compound & symmetry & system & theory & remark & result \\
\hline
ordered Sc$_{0.5}$In$_{0.5}$N & Pna2$_1$, #33 & - & a photodiode's simulation (drift-diffusion, with HSE06's gap and AMSET on r2SCAN's bands) & - & photodetector bandwidth 7.50 GHz; bandwidth × quantum efficiency 7.50 GHz; saturation photocurrent per unit area 596.2 A/cm²; quantum efficiency η at λ = 248 nm 100 % \\
germanium diselenide (GeSe$_2$) & Fdd2, #43 & wavelength: 470, thickness: 400, diameter: 20, bias: 0.8, gap: G0W0, bands: semilocal & a photodiode's simulation (drift-diffusion, with G0W0's gap and AMSET on r2SCAN's bands) & for evenly absorbed light, since the calculation absorbs none & photodetector bandwidth 1.57 GHz; saturation photocurrent per unit area 610.8 A/cm² \\